{"compound": "ordered Hf0.5Zr0.5TaSn", "space_group": "I4mm", "method": "r²SCAN", "absorptive part of the interband relative permittivity at 0.5 eV": 44, "absorptive part of the interband relative permittivity at 0.75 eV": 40, "absorptive part of the interband relative permittivity at 1 eV": 32, "absorptive part of the interband relative permittivity at 1.25 eV": 26, "absorptive part of the interband relative permittivity at 1.5 eV": 24, "absorptive part of the interband relative permittivity at 2 eV": 20}
{"compound": "Hf4MoIr3", "space_group": "I4/mmm", "method": "r²SCAN", "absorptive part of the interband relative permittivity at 0.5 eV": 28, "absorptive part of the interband relative permittivity at 0.75 eV": 33, "absorptive part of the interband relative permittivity at 1 eV": 28, "absorptive part of the interband relative permittivity at 1.25 eV": 25, "absorptive part of the interband relative permittivity at 1.5 eV": 23, "absorptive part of the interband relative permittivity at 2 eV": 21}
{"compound": "Y6TeS12", "space_group": "R-3", "method": "r²SCAN", "absorptive part of the interband relative permittivity at 3 eV": 4.1, "absorptive part of the interband relative permittivity at 5 eV": 7.1}
{"compound": "RhIrZnGe", "space_group": "F-43m", "method": "r²SCAN", "absorptive part of the interband relative permittivity at 0.5 eV": 30, "absorptive part of the interband relative permittivity at 0.75 eV": 34, "absorptive part of the interband relative permittivity at 1 eV": 29, "absorptive part of the interband relative permittivity at 1.25 eV": 22, "absorptive part of the interband relative permittivity at 1.5 eV": 19, "absorptive part of the interband relative permittivity at 2 eV": 18}
{"compound": "Hf2Pd2Al", "space_group": "P4/mbm", "method": "r²SCAN", "absorptive part of the interband relative permittivity at 3 eV": 14, "absorptive part of the interband relative permittivity at 5 eV": 9.7}
{"compound": "Mg6PtAu", "space_group": "R-3m", "method": "r²SCAN", "absorptive part of the interband relative permittivity at 3 eV": 6.8, "absorptive part of the interband relative permittivity at 5 eV": 3.5}
{"compound": "YMg5Pt2", "space_group": "Immm", "method": "r²SCAN", "absorptive part of the interband relative permittivity at 3 eV": 6.5, "absorptive part of the interband relative permittivity at 5 eV": 4.0}
{"compound": "Y8Ga3Te4Se", "space_group": "R-3m", "method": "r2SCAN+rVV10", "absorptive part of the interband relative permittivity at 3 eV": 8.7, "absorptive part of the interband relative permittivity at 5 eV": 8.9}